Calculated properties

hybrid DFT (HSE06) predicts that S replacing Cl (S_{Cl}) in uranyl chloride (UO2Cl2) in Pnma, orthorhombic has a charge-state transition level (3+/+) referenced to the VBM of 0.81 eV, a charge-state transition level (3+/+) under the CBM of 2.62 eV, a charge-state transition level (+/0) referenced to the VBM of 2.22 eV, a charge-state transition level (+/0) under the CBM of 1.21 eV, a charge-state transition level (0/-) referenced to the VBM of 2.45 eV and a charge-state transition level (0/-) under the CBM of 0.98 eV.
DD-RSH-CAM predicts that Be on the Ge site (Be_{Ge}) in chalcopyrite BeGeN2 has a charge-state transition level (-/2-) referenced to the VBM of 2.01 eV and a charge-state transition level (-/2-) under the CBM of 3.12 eV.
r²SCAN with HSE06 band edges gives a H interstitial defect (H_{i}) in CaMgGe in Pnma, orthorhombic a charge-state transition level (0/-) referenced to the VBM of 0.01 eV and a charge-state transition level (0/-) under the CBM of 0.28 eV.
hybrid DFT (HSE06) predicts that Si replacing Ga (Si_{Ga}) in InGaO3 in R-3, rhombohedral has a charge-state transition level (+/0) referenced to the VBM of 3.40 eV and a charge-state transition level (+/0) under the CBM of 0.02 eV.
DD-RSH-CAM gives F on S's site in delta-GeS2 in I41/acd (site 16d at 0 0.25 0.01) a charge-state transition level (+/0) referenced to the VBM of 2.24 eV, a charge-state transition level (+/0) under the CBM of 1.88 eV, a charge-state transition level (0/-) referenced to the VBM of 2.41 eV and a charge-state transition level (0/-) under the CBM of 1.70 eV.
r²SCAN with HSE06 band edges gives Mg replacing Sc (Mg_{Sc}) in scandium(III) sulfide (Sc2S3) in Fddd, orthorhombic (16g site at (0.12, 0.12, 0.38)) a charge-state transition level (0/-) referenced to the VBM of 0.02 eV and a charge-state transition level (0/-) under the CBM of 1.97 eV.
r²SCAN with HSE06 band edges predicts that a vacant Ga site (Va_{Ga}) in CdGaAsS in R3m, rhombohedral has a charge-state transition level (3+/+) referenced to the VBM of 0.52 eV, a charge-state transition level (3+/+) under the CBM of 0.87 eV, a charge-state transition level (2-/3-) referenced to the VBM of 1.26 eV and a charge-state transition level (2-/3-) under the CBM of 0.12 eV.
r²SCAN with HSE06 band edges predicts that Nb replacing Hf (Nb_{Hf}) in HfSnSi2O7 in C2, monoclinic has a charge-state transition level (2-/3-) referenced to the VBM of 3.43 eV and a charge-state transition level (2-/3-) under the CBM of 0.73 eV.
hybrid DFT (HSE06) gives a vacant K site (Va_{K}) in potassium lanthanum sulfide (KLaS2) in R-3m, rhombohedral a charge-state transition level (+/-) referenced to the VBM of 0.70 eV and a charge-state transition level (+/-) under the CBM of 2.78 eV.
r²SCAN with HSE06 band edges predicts that B replacing Ge (B_{Ge}) in ordered Ge0.3125Si0.6875 in P1, triclinic (Wyckoff position 1a (0, 0, 0)) has a charge-state transition level (0/-) referenced to the VBM of 0.03 eV and a charge-state transition level (0/-) under the CBM of 1.05 eV.
r²SCAN with HSE06 band edges gives Pt vacancy in MgPt3O6 in Cmmm (site 2b at 0.5 0 0) (remark: further charges may be stable) a charge-state transition level (0/-) referenced to the VBM of 0.06 eV, a charge-state transition level (0/-) under the CBM of 1.28 eV, a charge-state transition level (-/2-) referenced to the VBM of 0.23 eV and a charge-state transition level (-/2-) under the CBM of 1.10 eV.
DD-RSH-CAM gives Ag vacancy in Dy3AgGeS7 in P63 (remark: 4f levels left out) a charge-state transition level (+/0) referenced to the VBM of 0.40 eV, a charge-state transition level (+/0) under the CBM of 2.76 eV, a charge-state transition level (0/-) referenced to the VBM of 0.83 eV and a charge-state transition level (0/-) under the CBM of 2.32 eV.
DD-RSH-CAM gives Nb replacing Zr (Nb_{Zr}) in La4Zr3O12 in P1, triclinic (Wyckoff position 1a (0.72, 0.41, 0.88)) a charge-state transition level (+/0) referenced to the VBM of 4.49 eV, a charge-state transition level (+/0) under the CBM of 2.08 eV, a charge-state transition level (0/-) referenced to the VBM of 5.29 eV, a charge-state transition level (0/-) under the CBM of 1.27 eV, a charge-state transition level (-/2-) referenced to the VBM of 5.74 eV and a charge-state transition level (-/2-) under the CBM of 0.83 eV.
hybrid DFT (HSE06) predicts that F replacing Se (F_{Se}) in ordered Cd0.2Zn0.8Te0.8Se0.2 in Imm2, orthorhombic has a charge-state transition level (+/-) referenced to the VBM of 1.30 eV and a charge-state transition level (+/-) under the CBM of 0.73 eV.
r²SCAN with HSE06 band edges predicts that a native F interstitial (F_{i}) in orthorhombic yttrium fluoride has a charge-state transition level (+/0) referenced to the VBM of 1.39 eV, a charge-state transition level (+/0) under the CBM of 8.87 eV, a charge-state transition level (0/-) referenced to the VBM of 2.90 eV and a charge-state transition level (0/-) under the CBM of 7.36 eV.
hybrid DFT (HSE06) predicts that Cl replacing O (Cl_{O}) in tellurium dioxide (TeO2) in Fdd2, orthorhombic has a charge-state transition level (+/0) referenced to the VBM of 2.93 eV, a charge-state transition level (+/0) under the CBM of 1.47 eV, a charge-state transition level (0/-) referenced to the VBM of 2.94 eV and a charge-state transition level (0/-) under the CBM of 1.46 eV.
hybrid DFT (HSE06) gives Ti replacing Hf (Ti_{Hf}) in polar orthorhombic hafnium oxide in Pca2_1, orthorhombic a charge-state transition level (2+/0) referenced to the VBM of 0.89 eV, a charge-state transition level (2+/0) under the CBM of 5.19 eV, a charge-state transition level (0/-) referenced to the VBM of 3.58 eV, a charge-state transition level (0/-) under the CBM of 2.51 eV, a charge-state transition level (-/2-) referenced to the VBM of 5.05 eV and a charge-state transition level (-/2-) under the CBM of 1.03 eV.
hybrid DFT (HSE06) predicts that interstitial H in BaSb2F12 in P-1 (remark: further charges may be stable) has a charge-state transition level (+/-) referenced to the VBM of 5.35 eV and a charge-state transition level (+/-) under the CBM of 2.04 eV.
r²SCAN with HSE06 band edges gives Se on the Zn site (Se_{Zn}) in zinc gallium selenide (ZnGa2Se4) in P-42m, tetragonal a charge-state transition level (2+/+) referenced to the VBM of 0.37 eV, a charge-state transition level (2+/+) under the CBM of 1.80 eV, a charge-state transition level (+/0) referenced to the VBM of 0.73 eV, a charge-state transition level (+/0) under the CBM of 1.44 eV, a charge-state transition level (0/-) referenced to the VBM of 1.70 eV and a charge-state transition level (0/-) under the CBM of 0.47 eV.
hybrid DFT (HSE06) predicts that a H interstitial defect (H_{i}) in AgCuCdGeSe4 in I-4, tetragonal has a charge-state transition level (+/0) referenced to the VBM of 0.81 eV and a charge-state transition level (+/0) under the CBM of 0.00 eV.
r²SCAN with HSE06 band edges gives Er on Ag's site in Ag2BeGeS4 in I-4 (site 2c at 0 0.5 0.25) (remark: further charges may be stable; 4f levels left out) a charge-state transition level (2+/0) referenced to the VBM of 1.58 eV and a charge-state transition level (2+/0) under the CBM of 1.07 eV.
DD-RSH-CAM gives K replacing Ba (K_{Ba}) in BaBi2O4 in C2/m, monoclinic (remark: further charges may be stable) a charge-state transition level (0/-) referenced to the VBM of 1.14 eV and a charge-state transition level (0/-) under the CBM of 3.41 eV.
hybrid DFT (HSE06) gives Al on Hf's site next to W on Hf's site in HfZrO4 in Pc (an ordered alloy) (remark: some electrons of Al_Hf–W_Hf(-4) may be the host's own; Al_Hf–W_Hf(-4) may not be converged; some electrons of Al_Hf–W_Hf(-5) may be the host's own; Al_Hf–W_Hf(-5) may not be converged) a charge-state transition level (4-/5-) referenced to the VBM of 5.24 eV and a charge-state transition level (4-/5-) under the CBM of 0.34 eV.
hybrid DFT (HSE06) predicts that N on the B site (N_{B}) in Al7BN8 in Cm, monoclinic has a charge-state transition level (2+/+) referenced to the VBM of 0.79 eV, a charge-state transition level (2+/+) under the CBM of 4.26 eV, a charge-state transition level (+/0) referenced to the VBM of 1.90 eV, a charge-state transition level (+/0) under the CBM of 3.16 eV, a charge-state transition level (0/-) referenced to the VBM of 1.94 eV and a charge-state transition level (0/-) under the CBM of 3.12 eV.
PBE0 gives the S–Y complex (S_{N}–Y_{Al}) in wurtzite aluminum nitride a charge-state transition level (+/0) referenced to the VBM of 5.45 eV.
hybrid DFT (HSE06) gives Cl replacing Se (Cl_{Se}) in pyrite-type MgSe2 in Pa-3, cubic (remark: further charges may be stable) a charge-state transition level (0/-) referenced to the VBM of 1.18 eV and a charge-state transition level (0/-) under the CBM of 1.46 eV.
r²SCAN with HSE06 band edges predicts that a vacant Rb site (Va_{Rb}) in Rb2Li2SiO4 in P-1, triclinic (Wyckoff position 2i (0.03, 0.15, 0.27)) (remark: further charges may be stable) has a charge-state transition level (0/-) referenced to the VBM of 1.46 eV and a charge-state transition level (0/-) under the CBM of 4.27 eV.
DD-RSH-CAM gives Li replacing Mg (Li_{Mg}) in karrooite (magnesium dititanate) (remark: further charges may be stable) a charge-state transition level (+/-) referenced to the VBM of 1.89 eV and a charge-state transition level (+/-) under the CBM of 4.04 eV.
hybrid DFT (HSE06) predicts that N on the Zn site (N_{Zn}) in orthorhombic zinc germanium nitride has a charge-state transition level (3+/2+) referenced to the VBM of 0.42 eV, a charge-state transition level (3+/2+) under the CBM of 2.84 eV, a charge-state transition level (2+/+) referenced to the VBM of 0.68 eV and a charge-state transition level (2+/+) under the CBM of 2.57 eV.
DD-RSH-CAM gives N replacing Se (N_{Se}) in AgCu2NbSe4 in P-42m, tetragonal a charge-state transition level (0/-) referenced to the VBM of 1.07 eV and a charge-state transition level (0/-) under the CBM of 1.40 eV.
hybrid DFT (HSE06) predicts that a native Al interstitial (Al_{i}) in ordered In0.5Al0.5As in R3m, rhombohedral (remark: further charges may be stable) has a charge-state transition level (3+/2+) referenced to the VBM of 0.79 eV, a charge-state transition level (3+/2+) under the CBM of 0.59 eV, a charge-state transition level (2+/+) referenced to the VBM of 1.09 eV, a charge-state transition level (2+/+) under the CBM of 0.30 eV, a charge-state transition level (+/0) referenced to the VBM of 1.38 eV and a charge-state transition level (+/0) under the CBM of 0.00 eV.
r²SCAN+rVV10 with HSE06 band edges gives Sm replacing Hf (Sm_{Hf}) in 1T-hafnium diselenide (remark: 4f levels left out) a charge-state transition level (0/-) referenced to the VBM of 0.01 eV and a charge-state transition level (0/-) under the CBM of 1.14 eV.